We ran HSE06 on In3UI2Cl6 [C2/m, No. 12] and found that its calculated band gap Eg is 0.60 eV.
We ran r2SCAN+rVV10 on C12H20BPSi [P21, No. 4] and found that its hole effective mass along b is 2.5 mₑ, its hole effective mass at 5° from the c axis is 3.9 mₑ and its mh* (5° from a*) is 15 mₑ.
We ran r2SCAN on Mg2Pd3Ag [Cmmm, No. 65] (remark: metallic, and in good metals electrons carry most of the heat) and found that its bulk/shear modulus ratio is 2.82, its longitudinal elastic wave velocity (vl) is 4.56 km s⁻¹, its transverse acoustic velocity is 2.24 km s⁻¹, its average elastic wave velocity vm is 2.51 km s⁻¹, its TD is 298 K and its minimum lattice contribution to the thermal conductivity is 0.80 W/m·K.
When Sr2TeSe2 [I4/mmm, No. 139] is calculated with HSE06, the average volume per atom is 31.1 Å^3/atom.